Computed values

* monoclinic Sc<sub>6</sub>Bi<sub>4</sub>SeS in C2: PET-MAD-S 1.6 (machine-learned potential) unit cell volume 585.1 Å³, number of atoms in the cell 24, volume per atom 24.38 Å³
* orthorhombic Nb<sub>4</sub>V<sub>2</sub>Si<sub>5</sub> (niobium vanadium silicide) in Ibam: r²SCAN unit-cell volume (Z = 4) 642.4 Å³
* α-zinc phosphide: r²SCAN volume of the unit cell 730.8 Å³, number of formula units Z 8
* TaRu3 in I4/mmm: optB86b-vdW volume of the unit cell 116.8 Å³, number of formula units Z 2
* monoclinic AgFeCl<sub>6</sub> (silver iron chloride) in P2/m: r2SCAN+U+rVV10 cell volume V (16 atoms) 379.8 Å³
* ZrMn3Rh4 in Im-3m: r²SCAN unit cell volume 238.9 Å³, number of atoms in the cell 16, volume per atom 14.93 Å³
* orthorhombic intermetallic NbAu in Cmme: r²SCAN unit cell volume 141.3 Å³, number of formula units Z 4
* tetragonal HfV<sub>2</sub>CN<sub>2</sub> in I4mm: r²SCAN unit-cell volume (Z = 2) 120.0 Å³
* tetragonal CsNa<sub>2</sub>CuS<sub>2</sub> (cesium sodium copper sulfide) in P4mm: r²SCAN volume of the unit cell 170.9 Å³, number of atoms in the cell 6
* trigonal intermetallic Mg<sub>2</sub>Hg<sub>2</sub>Al in P3: r²SCAN unit cell volume (Z = 15) 1485 Å³
* tetragonal intermetallic BaMg<sub>6</sub>Al<sub>2</sub> in P4/mmm: revTPSS cell volume V 224.1 Å³, number of formula units Z 1
* sanmartinite (zinc tungstate): BEEF-vdW unit cell volume (12 atoms) 138.4 Å³
* orthorhombic K<sub>2</sub>PtTe (potassium platinum telluride) in Cmcm: r²SCAN volume of the conventional unit cell 493.6 Å³, number of atoms in the cell 16
* tetragonal ZnTaN<sub>2</sub> (zinc tantalum nitride) in P4/mmm: PET-OMat-S (machine-learned potential) volume of the unit cell 42.02 Å³, number of formula units Z 1
* cubic intermetallic Ta<sub>6</sub>PdNi<sub>6</sub>Ga<sub>16</sub> in Fm-3m: GGA-PBE cell volume (Z = 4) 1704 Å³
* orthorhombic Ga<sub>2</sub>BiSbO<sub>8</sub> in Cmmm: HSE cell volume V (Z = 2) 268.0 Å³
* cubic double perovskite strontium chromium rhenium oxide: r2SCAN+U unit cell volume (Z = 4) 478.0 Å³, volume per atom 11.95 Å³
* Na5As3 in P4/mmm: r²SCAN unit-cell volume 171.2 Å³, number of formula units Z 1, volume per atom 21.40 Å³
* orthorhombic Sr<sub>2</sub>AgAuNi<sub>2</sub>Si<sub>4</sub> in C222: GGA-PBEsol unit-cell volume 354.4 Å³, number of atoms in the cell 20
* orthorhombic intermetallic Ag<sub>9</sub>Li in Pmmm: HISS unit-cell volume (Z = 1) 175.9 Å³, volume per atom 17.59 Å³
* Y6O6TeS2 in P-31m: MACE-MPA-0 (machine-learned potential) unit cell volume (15 atoms) 264.3 Å³
* hexagonal intermetallic Mg<sub>2</sub>CoAl in P6<sub>3</sub>/mmc: r²SCAN unit cell volume 131.6 Å³, number of formula units Z 2
* tetragonal intermetallic MgPdZn<sub>2</sub> in I4/mmm: r²SCAN cell volume V 118.2 Å³, number of formula units Z 2
* orthorhombic ZnInCrSe<sub>4</sub> (zinc indium chromium selenide) in Imma: r²SCAN unit cell volume 641.2 Å³, number of formula units Z 4, volume per atom 22.90 Å³